{"formula": "Na3LuH2Si2O8", "sg": "P-1, no. 2", "xc": "a learned potential, quasi-harmonic to first order, at constant pressure, on a structure that the potential relaxed and DFT didn't", "heat capacity at constant pressure at 300 K by a learned potential [J/(mol K)]": 270}
{"formula": "LiDyPdBi intermetallic", "sg": "F-43m, no. 216", "xc": "a learned potential, quasi-harmonic to first order, at constant pressure, on a structure that the potential relaxed and DFT didn't", "heat capacity at constant pressure at 300 K by a learned potential [J/(mol K)]": 100.0}
{"formula": "lutetium zirconium cobalt silicide LuZrCo2Si6", "sg": "Amm2, no. 38", "xc": "a learned potential, quasi-harmonic to first order, at constant pressure, on a structure that the potential relaxed and DFT didn't", "heat capacity at constant pressure at 300 K by a learned potential [J/(mol K)]": 217}
{"formula": "Gd2Mn2I", "sg": "P63/mmc", "xc": "PET-OMat, quasi-harmonic to first order, at constant pressure (on a structure that the potential relaxed and DFT didn't)", "heat capacity at constant pressure at 300 K by a learned potential [J/(mol K)]": 124.5}